Calculated properties

Compound & Space group & Functional & Result \\
\hline
tetragonal WPt$_5$Zn$_4$ & P4/mmm & r2SCAN & unit cell volume 143.9 Å³; number of formula units Z 1 \\
InAsO4·H2O & P-1 & r2SCAN+rVV10 & unit cell volume (Z = 2) 192.6 Å³ \\
tetragonal ZnAu$_2$GeTe$_4$ & I$\bar{4}$2m & r2SCAN+rVV10 & unit-cell volume 473.1 Å³; number of atoms in the cell 16 \\
tetragonal MgCdTe$_2$ & I$\bar{4}$2d & PET-OMAD-S+D3(BJ) (machine-learned potential) & unit-cell volume (16 atoms) 520.1 Å³ \\